Calculated properties

Formula; Space group; Method; Result
Ta-Nb-Fe compound TaNb₂Fe; I4/mmm, #139; r2SCAN; largest local spin moment inside an integration sphere 1.97 μB
CdP₂(100) with a ZnGeN₂(010) overlayer; -; r2SCAN+rVV10 with HSE06 band edges; "band offset VBM(film) − VBM(substrate) -1.22 eV; band offset CBM(film) − CBM(substrate) -0.0773 eV"